Simulation summary

LiLaScCd (F-43m, no. 216) was studied in HSE, where its min. optical phonon freq. at Γ (imag. as negative) equals 103.8 1/cm.
SrMg5Bi4 (P-3m1) was studied in r²SCAN, where its min. optical phonon freq. at Γ (imag. as negative) equals 33.21 1/cm, its average κL at room temperature equals 1.149 W/(m·K), its in-plane (⊥ c) lattice thermal conductivity at room temperature equals 1.126 W/(m·K), its c-axis phonon thermal conductivity κph at room temperature equals 1.195 W/(m·K) and its orientation-averaged phonon thermal conductivity at room temperature for isotopically pure material equals 1.158 W/(m·K).
Within MACE-MPA-0 (machine-learned potential), chalcopyrite cadmium germanium phosphide ((110)-plane biaxial strain: -1%) is found to have a min. optical phonon freq. at Γ (imag. as negative) of 55.58 1/cm.
Within rev-vdW-DF2, Bi2S2Se (R-3m, no. 166) (+1.6% [1-100] uniaxial strain, lateral dimensions fixed) is found to have a min. optical phonon freq. at Γ (imag. as negative) of 43.44 1/cm.
BaMn2Bi2 (I4/mmm, no. 139) was studied in GGA-PBEsol, where its min. optical phonon freq. at Γ (imag. as negative) equals 45.40 1/cm.
Within GGA-PBEsol, LaPdCu2 (R3m, no. 160) is found to have a min. optical phonon freq. at Γ (imag. as negative) of 73.90 1/cm.
Within GGA-PBEsol, Sr2HfS4 (Pbam, no. 55) (+1% [010] uniaxial strain, lateral dimensions fixed) is found to have a min. optical phonon freq. at Γ (imag. as negative) of 19.18 1/cm, a one-third of the trace of the high-frequency dielectric tensor of 6.215 and a directionally averaged long-wavelength refractive index of 2.493.
LaRuC2 (Amm2, no. 38) was studied in PET-OMat-S (machine-learned potential), where its min. optical phonon freq. at Γ (imag. as negative) equals 116.1 1/cm.
Within PET-OMat-S (machine-learned potential), Ni8Ga2Sb (C2/m, no. 12) is found to have a min. optical phonon freq. at Γ (imag. as negative) of 98.67 1/cm.
Within MACE-MPA-0 (machine-learned potential), Cs2B2ZrO6 (R-3m, no. 166) is found to have a min. optical phonon freq. at Γ (imag. as negative) of 53.77 1/cm.
In3AlSb4 (Pm, no. 6) (lattice parameters set to Ga3AlSb4 values) was studied in GGA-PBEsol, where its min. optical phonon freq. at Γ (imag. as negative) equals -31.31 1/cm.
Within r²SCAN, AlBP2 (P-4m2, no. 115) is found to have a min. optical phonon freq. at Γ (imag. as negative) of 203.6 1/cm, an average κL at room temperature of 93.42 W/(m·K), an in-plane (⊥ c) lattice thermal conductivity at room temperature of 99.31 W/(m·K), a c-axis phonon thermal conductivity κph at room temperature of 81.62 W/(m·K) and an orientation-averaged phonon thermal conductivity at room temperature for isotopically pure material of 94.89 W/(m·K).
strontium aluminum niobate (Sr2AlNbO6) (I4/m, no. 87) was studied in Hartree-Fock (remark: doubtful), where its min. optical phonon freq. at Γ (imag. as negative) equals 113.5 1/cm.
Ti6O (P-31m, no. 162) ((11-20)-plane biaxial strain: +2%) was studied in HSE, where its min. optical phonon freq. at Γ (imag. as negative) equals 166.2 1/cm.
NiSn4 (I4/mmm, no. 139) ((001)-plane biaxial strain: +1.2%) was studied in HSE, where its min. optical phonon freq. at Γ (imag. as negative) equals 19.37 1/cm.
Within GGA-PBEsol, Au6AgPd (Cmmm) (on the lattice of Au6LiAg) is found to have a min. optical phonon freq. at Γ (imag. as negative) of 60.61 1/cm.